Q: What does DFT-r2SCAN give for Pb(HCO2)2 (Imm2)?
A: The conventional cell volume is 218.7 Å³, the number of atoms in the cell is 18 and the volume per atom is 12.15 Å³.

Q: What does DFT (LDA) give for cesium lutetium copper oxide (CsLuCuO3) (Imm2)?
A: The unit cell volume (Z = 2) is 172.5 Å³.